Formula & Space group & Case & Method & Lattice thermal conductivity within one 100 nm grain (a) [W/(m K)] & Lattice thermal conductivity within one 100 nm grain (b) [W/(m K)] & Lattice thermal conductivity within one 100 nm grain (c) [W/(m K)] \\
\hline
Ga2(HPO3)3 & P63/m & at 300 K & r²SCAN & 1.2 & 1.2 & 4.2 \\
UBa3TlS6 & R-3c, #167 & evaluated at temperature T = 600 K & r²SCAN+rVV10 & 0.54 & 0.54 & 0.58 \\
Nb3LiO8 & P2_1/c, #14 & evaluated at temperature T = 300 K & r²SCAN & 2.0 & 2.8 & 1.8 \\
PdMn2O6 & P-31m, #162 & evaluated at temperature T = 600 K & r²SCAN+U+rVV10 & 36 & 36 & 1.6 \\
alpha-VO5S & - & evaluated at temperature T = 300 K & r²SCAN+U+rVV10 & 12 & 12 & 4.0 \\
EuIBr & Pnma & at 600 K & r²SCAN+rVV10 & 0.45 & 0.44 & 0.42 \\
KNdSiS4 & P21 & at 300 K & r²SCAN+rVV10 & 0.90 & 1.0 & 0.55 \\
namansilite (MnNaSi2O6) & - & evaluated at temperature T = 300 K & r²SCAN+U & 4.8 & 4.8 & 7.5 \\
Ga3Rb & I-4m2, #119 & evaluated at temperature T = 600 K & r²SCAN & 0.69 & 0.69 & 0.74 \\
Ni4Hf3Sb2As2 & I-42m, #121 & evaluated at temperature T = 600 K & r²SCAN & 2.4 & 2.4 & 2.1 \\
FeLi4N2 & P-1, #2 & evaluated at temperature T = 300 K & r²SCAN & 3.0 & 2.6 & 3.4 \\
Ca2CuAlO5 & Ima2 & at 600 K & r²SCAN & 1.9 & 2.3 & 2.5 \\
CaSrAs2 & P-62m, #189 & evaluated at temperature T = 300 K & r²SCAN+rVV10 & 2.5 & 2.5 & 2.7 \\
ZnK2Si2O6 & C222_1, #20 & evaluated at temperature T = 600 K & r²SCAN & 0.81 & 0.88 & 1.4 \\
PdVF6 & P-1 & at 300 K & r²SCAN+U & 3.5 & 3.6 & 4.4 \\
LiGe2N3 & Cmc21 & at 600 K & r²SCAN & 10 & 12 & 15 \\
CuBa2TeO6 & I4/mmm, #139 & evaluated at temperature T = 300 K & r²SCAN & 3.6 & 3.6 & 1.9 \\
CeAgGe & P63mc & at 600 K & r²SCAN & 1.1 & 1.1 & 1.0 \\
RuAsTe & P2_1/c, #14 & evaluated at temperature T = 600 K & r²SCAN & 5.9 & 6.4 & 6.5 \\
NiMgSiO4 olivine & - & evaluated at temperature T = 600 K & r²SCAN+U & 3.1 & 4.5 & 4.9 \\
Pt2BaP3 & P2_1/c, #14 & evaluated at temperature T = 600 K & r²SCAN & 1.1 & 1.2 & 0.80 \\
Mn2YO5 & Pbam, #55 & evaluated at temperature T = 600 K & r²SCAN+U & 2.8 & 4.1 & 5.0 \\
Ca3SiO5 & P6_3mc, #186 & evaluated at temperature T = 600 K & r²SCAN & 1.8 & 1.8 & 1.9 \\
MgPdF6 & P-31c & at 600 K & r²SCAN & 2.7 & 2.7 & 4.0 \\